Simulation summary

Q: What does r2SCAN+D3(BJ) give for Hf3TaS6TeSe (Cm)?
A: The unit cell volume is 554.7 Å³ and the number of formula units Z is 2.

Q: What does DFT (r2SCAN) give for HfZr4C4 (C2/m)?
A: The unit cell volume is 259.9 Å³ and the number of formula units Z is 2.

Task: estimate the r2SCAN+U result for Ti2NbO6 (P42/mnm).
Answer: unit cell volume (18 atoms) 198.4 Å³

Task: estimate the r2SCAN+rVV10 result for Pr4SiTe3 (I4/mmm).
Answer: unit cell volume (16 atoms) 508.5 Å³

Q: What does DFT (r2SCAN) give for NaLaSe2 (R-3m)?
A: The unit cell volume (hexagonal axes, 12 atoms) is 342.0 Å³.

Task: estimate the DFT (r2SCAN) result for MnNiCuSb (F-43m).
Answer: unit cell volume 231.0 Å³, number of atoms in the cell 16 and volume per atom 14.44 Å³

Q: What does DFT (r2SCAN) give for HgAs2 (P-3m1)?
A: The unit cell volume (Z = 1) is 85.29 Å³.

Task: estimate the WC result for RhAu (Fddd).
Answer: unit cell volume 248.1 Å³, number of formula units Z 8 and volume per atom 15.50 Å³

Q: What does r2SCAN+rVV10 give for 4H-lead(II) iodide?
A: The unit cell volume is 254.6 Å³, the number of atoms in the cell is 6 and the volume per atom is 42.43 Å³.

Q: What does r2SCAN+U+rVV10 give for paramelaconite (Cu4O3)?
A: The unit cell volume (28 atoms) is 329.3 Å³.

Q: What does DFT (r2SCAN) give for Cd2AuAlS4 (Fmm2)?
A: The unit cell volume (Z = 4) is 749.8 Å³.

Task: estimate the DFT-PBEsol result for Sc4Nb3Se (Cmmm).
Answer: unit cell volume (16 atoms) 324.6 Å³